Simulation summary

At the r²SCAN level, InBiO$_3$ (Pna2$_1$) (calculated at 300 K) shows a median phonon mean free path for heat conduction of 50 nm, a median velocity of the phonons responsible for heat conduction of 2.2 km/s and a median τ of heat-carrying phonons of 17 ps.
According to r2SCAN+rVV10, Rb4At3Br (Cmmm) has a valence-band separation E$_{v1}$ − E$_{v2}$ of 0.00 eV.
At the r2SCAN+rVV10 level, AgLi$_2$KBr$_4$ (I$\bar{4}$2m) shows an electron effective mass of 0.42 m_e.
According to HSE, UCaNaCl$_6$ (P$\bar{3}$1c) has a computed E$_{gap}$ of 3.16 eV.
According to PET-OMat-S (machine-learned potential), HfZrTiN3 (P3m1) has a bulk modulus of 243 GPa.
According to r2SCAN+rVV10, Y$_3$SI$_7$ (P3m1) has a formation energy from the elements of -1.72 eV/atom.
At the r²SCAN level, Tc$_2$PbO$_3$F$_6$ (P$\bar{3}$m1) shows a magnetic moment at the Tc site of 0.17 μ_B.
At the r²SCAN level, Ce3ZnAlS7 (P63) (at 600 K) shows a median phonon mean free path for heat conduction of 16 nm, a median velocity of the phonons responsible for heat conduction of 2.3 km/s and a median τ of heat-carrying phonons of 5.4 ps.
At the r²SCAN level, a Nb$_2$Ba$_4$O$_9$(0001) slab (P6$_3$/m) (half a plane of Ba termination above 3 O, from the bulk band edges) shows an E$_{vac}$ − E$_{CBM}$ of -0.65 eV.
According to r2SCAN+rVV10, C$_6$H$_{12}$N$_4$OS (P$\bar{1}$) has an elastic stiffness constant C$_{11}$ of 27.8 GPa, an elastic stiffness constant C$_{12}$ of 14.1 GPa, an elastic stiffness constant C$_{13}$ of 11.8 GPa, an elastic stiffness constant C$_{22}$ of 18.2 GPa, an elastic stiffness constant C$_{23}$ of 6.2 GPa and an elastic stiffness constant C$_{33}$ of 64.6 GPa.
According to r2SCAN+rVV10, trigonal GeO$_2$(10$\bar{1}$1) on a tetragonal HfO$_2$(100) substrate has a shortest film–substrate distance of 1.75 Å and an interface dipole potential of 1.24 eV.
According to r2SCAN shifted to the HSE06 gap, KBeScS3 (Cmcm) has a refractive index at 589 nm for light polarized along a of 2.39, an index of refraction along b at a wavelength of 589 nm of 2.18 and a n$_c$(589 nm) of 2.34.
According to r²SCAN, Co$_2$Sc$_3$ (P$\bar{3}$m1) has a computed E$_{gap}$ of 0.00 eV.
According to r²SCAN, Sn$_4$Rh$_2$Ba$_3$ (C2/m) has an elastic stiffness constant C$_{44}$ of 21.6 GPa, an elastic stiffness constant C$_{55}$ of 12.8 GPa, an elastic stiffness constant C$_{66}$ of 26.9 GPa, an elastic stiffness constant C$_{15}$ of 8.3 GPa, an elastic stiffness constant C$_{25}$ of 2.4 GPa and an elastic stiffness constant C$_{35}$ of 2.5 GPa.
At the GGA-PBEsol level, Fe$_3$Ge (Pm$\bar{3}$m) shows a minimum eigenvalue of the electron-phonon resistivity tensor ρ$_e$-ph at room temperature of 23.71 micro-ohm cm, a mean spin polarisation of the phonon-limited current of 37 %, a magnitude of the mean phonon-limited current spin polarization of 37 % and a phonon-limited current spin polarization P, maximized over direction of 37 %.
According to r2SCAN+rVV10, Hg2Cr2TiS6 (C2/m) has a magnetic moment per atom of 0.00 Bohr magnetons per atom.